We ran PET-OMat-S (machine-learned potential) on Ca2Bi3 (space group C2/m) and found that its frequency of the lowest Γ-point optical mode (negative values denote imaginary frequencies) is 29.22 cm-1.